At the r²SCAN level, Au5Pd2Ba5 (space group C2/m) shows a N(EF) of 0.52 per eV per atom. According to r²SCAN, Sn4AuSb (space group Cmcm) has a N(EF) of 0.43 per eV per atom.